Calculated properties

Q: What does PBEsol give for Mo3C2P (space group R32, No. 155)?
A: The mean linear expansion coefficient α at 300 K is 4.637 10⁻⁶/K, the mean Gruneisen parameter ⟨γ⟩ (300 K) is 1.526, the constant-pressure heat capacity at 300 K is 116.16 J/(mol K) and the entropy at 298.15 K is 99.18 J/(mol K).

Q: What does r2SCAN+rVV10 give for K2CeUS4 (space group P2/m, No. 10)?
A: The E above hull is 0.0 meV atom⁻¹, the energy of cohesion is 5.02 eV/atom, the DOS at the Fermi level is 0.03 per eV per atom, the bare Sommerfeld coefficient is 0.48 mJ/(mol K²), the mass density is 4.41 g/cc and the formation energy with SOC is -1.947 eV/atom.

Q: What does PBEsol+DMFT give for V3B4 (space group Immm, No. 71) (-3% uniaxial strain along [001])?
A: The electronic specific heat coefficient is 8.015 mJ/(mol K²).

Q: What does r2SCAN give for BaHo2PdO5 (space group P4/mbm, No. 127)?
A: The entropy of lattice vibrations at 50 K is 18.9 J/(mol K), the entropy of lattice vibrations at 100 K is 68.4 J/(mol K), the entropy of lattice vibrations at 200 K is 159.3 J/(mol K), the entropy of lattice vibrations at 298 K is 228.6 J/(mol K), the entropy of lattice vibrations at 600 K is 369.9 J/(mol K) and the entropy of lattice vibrations at 1000 K is 480.6 J/(mol K).

Task: estimate the PBEsol+DMFT result for La2Ir3NiP4 (space group P-4m2, No. 115) (+2.4% shear strain between [110] and [001]) (remark: doubtful: the cells may differ in a second way, such as a distortion that only some of them made, so their differences needn't come from the stated change).
Answer: electronic specific heat coefficient 13.06 mJ/(mol K²)

Task: estimate the r2SCAN result for Sc6As2SeS3 (space group C2/m, No. 12).
Answer: E above hull 18 meV atom⁻¹, energy of cohesion 5.35 eV/atom, DOS at the Fermi level 0.42 per eV per atom, bare Sommerfeld coefficient 11.9 mJ/(mol K²) and mass density 4.32 g/cc

Q: What does r2SCAN give for Sc3Mo4 (space group I4/mmm, No. 139)?
A: The E above hull is 35 meV atom⁻¹, the energy of cohesion is 4.91 eV/atom, the DOS at the Fermi level is 0.83 per eV per atom, the bare Sommerfeld coefficient is 13.72 mJ/(mol K²) and the mass density is 6.59 g/cc.

Q: What does r2SCAN give for Na5PuO6 (space group C2/m, No. 12)?
A: The entropy of lattice vibrations at 50 K is 18 J/(mol K), the entropy of lattice vibrations at 100 K is 66 J/(mol K), the entropy of lattice vibrations at 200 K is 176 J/(mol K), the entropy of lattice vibrations at 298 K is 268 J/(mol K), the entropy of lattice vibrations at 600 K is 456 J/(mol K) and the entropy of lattice vibrations at 1000 K is 605 J/(mol K).

Q: What does r2SCAN give for La3Ir2PdSn3 (space group P-62m)?
A: The E above hull is 25 meV atom⁻¹, the energy of cohesion is 5.34 eV/atom, the DOS at the Fermi level is 0.41 per eV per atom, the bare Sommerfeld coefficient is 8.73 mJ/(mol K²), the mass density is 10 g/cc and the formation energy with SOC is -0.892 eV/atom.

Q: What does a learned potential, quasi-harmonic to first order, at constant pressure, without any electrons' part, on a structure that the potential relaxed and DFT didn't give for Sc8O (space group P-3m1, No. 164)?
A: The heat capacity at constant pressure at 300 K by a learned potential is 209.7 J/(mol K).

Task: estimate the r2SCAN, harmonic, at constant volume result for Cu3Sn (space group P63/mmc, No. 194).
Answer: harmonic heat capacity CV at 298 K (r2SCAN) 96.0 J/(mol K)
In the lab, Cu3Sn (phase not stated) shows a heat capacity of 101 J/(mol K) (298 K).

Task: estimate the r2SCAN result for AlTiN2 (space group P4/mmm, No. 123).
Answer: heat capacity at constant volume (50 K) 2.4 J/(mol K), heat capacity at constant volume (100 K) 17.6 J/(mol K), heat capacity at constant volume (200 K) 50.4 J/(mol K), heat capacity at constant volume (298 K) 70.4 J/(mol K), heat capacity at constant volume (600 K) 90.8 J/(mol K) and heat capacity at constant volume (1000 K) 96.4 J/(mol K)

Q: What does r2SCAN give for wurtzite AlN (space group P63mc, No. 186)?
A: The heat capacity at constant volume (50 K) is 0.8 J/(mol K), the heat capacity at constant volume (100 K) is 5.6 J/(mol K), the heat capacity at constant volume (200 K) is 19.0 J/(mol K), the heat capacity at constant volume (298 K) is 29.6 J/(mol K), the heat capacity at constant volume (600 K) is 43.0 J/(mol K) and the heat capacity at constant volume (1000 K) is 47.2 J/(mol K).
Measurements on it find a heat capacity of 29.2 J/(mol K).

Q: What does r2SCAN give for Ni2Ta11Se8 (space group Pnnm, No. 58)?
A: The E above hull is 8 meV atom⁻¹, the energy of cohesion is 6.21 eV/atom, the DOS at the Fermi level is 0.66 per eV per atom, the bare Sommerfeld coefficient is 32.6 mJ/(mol K²), the mass density is 11.24 g/cc and the formation energy with SOC is -0.642 eV/atom.

Q: What does r2SCAN give for Ca2InVO6 (space group P21/c, No. 14)?
A: The heat capacity at constant volume (50 K) is 26 J/(mol K), the heat capacity at constant volume (100 K) is 82 J/(mol K), the heat capacity at constant volume (200 K) is 160 J/(mol K), the heat capacity at constant volume (298 K) is 198 J/(mol K), the heat capacity at constant volume (600 K) is 234 J/(mol K) and the heat capacity at constant volume (1000 K) is 244 J/(mol K).

Q: What does r2SCAN give for MnPd5Bi (space group P4/mmm, No. 123)?
A: The E above hull is 17 meV atom⁻¹, the energy of cohesion is 4.03 eV/atom, the DOS at the Fermi level is 0.34 per eV per atom, the bare Sommerfeld coefficient is 5.67 mJ/(mol K²), the mass density is 10.93 g/cc and the formation energy with SOC is -0.293 eV/atom.